DFT results

Zr3RhPd2 (space group Cmmm) by DFT (r2SCAN) → ε_2^inter(3 eV) 8.0, ε_2^inter(5 eV) 13
Sr2FeZrO6 (space group P4/mmm) by r2SCAN+U → ε_2^inter(3 eV) 4.7, ε_2^inter(5 eV) 0.76
Ho₂Mo₂C₃ (space group No. 12) by DFT (r2SCAN) → ε_2^inter(0.5 eV) 35, ε_2^inter(0.75 eV) 35, ε_2^inter(1 eV) 24, ε_2^inter(1.25 eV) 25, ε_2^inter(1.5 eV) 18, ε_2^inter(2 eV) 13
NbPd₂Au₆ (space group No. 12) by DFT (r2SCAN) → ε_2^inter(3 eV) 15, ε_2^inter(5 eV) 6.3
Ba₂CuAu₃Sb₄ (space group No. 115) by r2SCAN+rVV10 → ε_2^inter(0.5 eV) 41, ε_2^inter(0.75 eV) 23, ε_2^inter(1 eV) 16, ε_2^inter(1.25 eV) 8.5, ε_2^inter(1.5 eV) 8.3, ε_2^inter(2 eV) 15
ZrV₆P₄ (space group No. 187) by DFT (r2SCAN) → ε_2^inter(3 eV) 15, ε_2^inter(5 eV) 10
SrRhPtAl₅ (space group No. 44) by DFT (r2SCAN) → ε_2^inter(3 eV) 10, ε_2^inter(5 eV) 6.7
Ti₂Mn₂RuIrSi₂ (space group No. 115) by DFT (r2SCAN) → ε_2^inter(0.5 eV) 11, ε_2^inter(0.75 eV) 5.7, ε_2^inter(1 eV) 0.68, ε_2^inter(1.25 eV) 4.4, ε_2^inter(1.5 eV) 7.7, ε_2^inter(2 eV) 23
Ba₂AgGa₄Al₃ (space group No. 115) by DFT (r2SCAN) → ε_2^inter(3 eV) 17, ε_2^inter(5 eV) 5.0
In₅Te (space group No. 65) by DFT (r2SCAN) → ε_2^inter(0.5 eV) 110, ε_2^inter(0.75 eV) 100, ε_2^inter(1 eV) 95, ε_2^inter(1.25 eV) 63, ε_2^inter(1.5 eV) 50, ε_2^inter(2 eV) 29
La₅As₄Te (space group No. 71) by r2SCAN+rVV10 → ε_2^inter(0.5 eV) 3.0, ε_2^inter(0.75 eV) 0.73, ε_2^inter(1 eV) 0.31, ε_2^inter(1.25 eV) 0.29, ε_2^inter(1.5 eV) 2.0, ε_2^inter(2 eV) 7.9
Ca₂MgZnBi₄ (space group No. 119) by r2SCAN+rVV10 → ε_2^inter(0.5 eV) 11, ε_2^inter(0.75 eV) 7.9, ε_2^inter(1 eV) 6.4, ε_2^inter(1.25 eV) 4.4, ε_2^inter(1.5 eV) 5.3, ε_2^inter(2 eV) 9.6